Computed values

DFT-r2SCAN predicts that BaRh4As2 [P42/mnm] has an average net Bader charge per Ba atom of 1.21 e, an average net Bader charge per Rh atom of -0.18 e and an average net Bader charge per As atom of -0.24 e.
DFT-r2SCAN gives Y2Ni4AgGe3 [P-4m2] an average net Bader charge per Y atom of 1.78 e, an average net Bader charge per Ni atom of -0.46 e, an average net Bader charge per Ag atom of -0.40 e and an average net Bader charge per Ge atom of -0.44 e.
DFT-r2SCAN predicts that Sr₈In₂Sn [Immm] has an average net Bader charge per Sr atom of 1.07 e, an average net Bader charge per In atom of -2.94 e and an average net Bader charge per Sn atom of -2.68 e.
r²SCAN+rVV10 predicts that Ca₃HgBr₈ [R-3m] has an average net Bader charge per Ca atom of 1.56 e, an average net Bader charge per Hg atom of 0.78 e and an average net Bader charge per Br atom of -0.68 e.
r²SCAN+U predicts that CrAm₂TaO₆ [C2/m] has an average net Bader charge per Cr atom of 1.85 e, an average net Bader charge per Am atom of 1.68 e, an average net Bader charge per Ta atom of 2.84 e and an average net Bader charge per O atom of -1.34 e.
r²SCAN+rVV10 predicts that Rb₂AlBS₄ [Fddd] has an average net Bader charge per Rb atom of 0.84 e, an average net Bader charge per Al atom of 2.35 e, an average net Bader charge per B atom of 1.52 e and an average net Bader charge per S atom of -1.39 e.
r²SCAN+U predicts that Pb₂MnWO₆ [Fm-3m] has an average net Bader charge per Pb atom of 1.47 e, an average net Bader charge per Mn atom of 1.58 e, an average net Bader charge per W atom of 3.19 e and an average net Bader charge per O atom of -1.28 e.
DFT-r2SCAN gives TbAg₂Si₂ [I4/mmm] an average net Bader charge per Tb atom of 1.63 e, an average net Bader charge per Ag atom of -0.37 e and an average net Bader charge per Si atom of -0.44 e.
DFT-r2SCAN gives La2GaAl7 [P-4m2] an average net Bader charge per La atom of 1.36 e, an average net Bader charge per Ga atom of -1.22 e and an average net Bader charge per Al atom of -0.21 e.
r²SCAN+rVV10 predicts that Zr₂Te₂Se [P-3m1] has an average net Bader charge per Zr atom of 1.64 e, an average net Bader charge per Te atom of -0.85 e and an average net Bader charge per Se atom of -1.59 e.
DFT-r2SCAN predicts that Sr₂Ir₃ [Cmce] has an average net Bader charge per Sr atom of 1.35 e and an average net Bader charge per Ir atom of -0.90 e.
DFT-r2SCAN gives Sr₄WN₄Cl₂ [P2₁/m] an average net Bader charge per Sr atom of 1.54 e, an average net Bader charge per W atom of 2.25 e, an average net Bader charge per N atom of -1.68 e and an average net Bader charge per Cl atom of -0.86 e.